According to r²SCAN, BaSn<sub>2</sub>Te<sub>3</sub> in P-3m1 (P3m1 order with 17% unlike pairs) has an energy measured from that of the P-3m1 ordering with an unlike-pair fraction of 33% of -12.64 meV per atom.